Within r2SCAN with HSE06's opening, amorphous SiO2/largely crystalline HfO2 with an oxide layer of 75% Li and 25% Ta (remark: a learned potential made the glass) is found to have a calculated energy gap of the slab of 4.893 eV.